Sc6Pd5Cu (Immm) by r²SCAN → rigidity modulus 39.0 GPa, E-modulus 105 GPa, ν 0.35, ρ_calc 6.75 g/cm^3, bulk modulus −V(∂P/∂V) 117 GPa, elastic anisotropy index Aᵁ 0.14
AsH6N2 (P-1) by r²SCAN+rVV10 shifted to the HSE06 gap → calculated energy difference ΔE (absorption onset minus band gap) 0.01 eV, lowest photon energy with direct absorption coefficient α_dir ≥ 10 μm⁻¹ 0.61 eV, ideal PCE at 0.5 μm absorber thickness (direct transitions only) 18.0 %
Co7Fe2 (P-62m) by r²SCAN → total magnetic moment per atom 2.0 Bohr magnetons per atom
S2SrTe (C2/c) by HSE06 with spin–orbit coupling → Seebeck coefficient α (undoped, direction of maximum σ, T = 900 K) -580 μV/K, intrinsic Seebeck coefficient along the second most conductive axis at 900 K -610 μV/K, intrinsic thermopower along the third most conductive direction at 900 K -470 μV/K
InIr2Sr2 (Immm) by r²SCAN → electric field gradient Vzz at Sr -8.24 ×10²¹ V/m², electric field gradient asymmetry η at the strontium nucleus 0.48, absolute value of the nuclear quadrupole coupling constant of strontium 60.7 MHz, position of the highest-frequency peak in the strontium NQR spectrum 9.93 MHz, electric field gradient Vzz at In 22.9 ×10²¹ V/m², electric field gradient asymmetry η at the indium nucleus 0.39
Sb2S2Te, sheet, two layers, parallel, S over Te by rev-vdW-DF2 → bilayer binding energy 0.327 J/m2
Cs3F7Ir (P4/mbm) by r²SCAN shifted to the HSE06 gap → refractive index n (λ → ∞) 1.57, ε∞ 2.46, n(589 nm) 1.59, long-wavelength birefringence 0.002, birefringence Δn at 589 nm 0.002, lowest photon energy with direct absorption coefficient α_dir ≥ 1 μm⁻¹ 5.29 eV
ammonium pentazolate (Pcca) by r²SCAN+rVV10 → E_above_hull 213 meV/atom, E_coh 3.81 eV per atom, ρ_calc 1.63 g/cm^3 [experimental value: NH4N5 (solid): density 1.52 g/cm³ (single crystal)]
Sr2PdPtP2 (Pc) by r²SCAN+D3(BJ)-ATM → electronic DOS in a window of about ±0.4 eV centered on the Fermi energy 0.406 states/eV per atom
As4K6NbTl (Pnma) by r²SCAN+rVV10 → conduction-band effective mass 1.50 m_e
AgMg2Pd9 (P4/mmm) by r²SCAN → number of 4d electrons per palladium atom in filled states 9.4, Pd 4d-band center vs. EF (occupied states) -2.48 eV, number of 4d electrons per silver atom in filled states 9.8, Ag 4d-band center vs. EF (occupied states) -4.44 eV
C3IN (P2_1/m) by r²SCAN+D3(BJ) (remark: without LO-TO splitting) → highest Γ-point phonon frequency 2290 cm⁻¹
PtAu3 (Pmmm), (110) surface, 7.0 Å film by r²SCAN → surface energy γ 1.1 J/m2
RhRu2Ta (P4/mmm) by r²SCAN → N_5d(EF) of Ta in states/(eV·Ta atom) 0.42, N_4d(EF) of Ru in states/(eV·Ru atom) 1.13, N_4d(EF) of Rh in states/(eV·Rh atom) 0.58
I-42m Ag2BaGeS4(001)/Pca2_1 HfO2(100) stack by r²SCAN+rVV10 → work of separation 0.76 J/m2, closest atomic contact across the interface 2.64 Å, interface dipole Δ -0.56 eV
CoTe2Y5 (Pnma) by r²SCAN+rVV10 → Fermi-level DOS including spin-orbit effects 0.62 per eV per atom
MnCrAsO6 (P42nm) by r²SCAN+U → heat of formation -1.8 eV per atom
ordered Mg0.25Cd0.75S0.75Te0.25 (Cm), Te-site Bi (Bi_Te) (next to 3 Cd and 1 Mg), 1 in every 4 substituted by HSE06 (remark: doubtful: it includes the strain energy of another functional's geometry) → ΔE_sub 2.2 eV
chalcopyrite magnesium silicon arsenide, temperature: 300 by Boltzmann equation in the hybrid HSE06 → orientationally averaged κph at T = 300 K from the BTE with HSE06 force constants 19.96 W m⁻¹ K⁻¹, lattice contribution to the thermal conductivity at 300 K, minimized over direction (Boltzmann equation, HSE06 hybrid functional) 19.89 W m⁻¹ K⁻¹, HSE06 Boltzmann-transport lattice thermal conductivity anisotropy (highest/lowest direction) at 300 K 1.00, average fractional linewidth Γ/ω at T = 300 K from the HSE06 phonon BTE 0.53 %
CNbPTi (P6_3mc) by r²SCAN → interband contribution to ε2 at 3 eV 15, interband contribution to ε2 at 5 eV 10
F8Na2NiPd (Cmmm) by r²SCAN+U → magnetic moment on the nickel atom 1.71 μB
Sm2TmIn3Se6 (C2/m) by HSE06 (remark: 4f levels left out) → calculated electronic band gap 1.1 eV
nickel(II) chlorate (P2_1/c) by r²SCAN+U → ρ_calc 3.18 g/cm^3, signed distance to the hull of all other phases (positive above) 61 meV/atom
MnS7Y4 (Cm) by r²SCAN → first-neighbor distance r(Mn–S) 2.52 Å, first-neighbor distance r(Y–S) 2.66 Å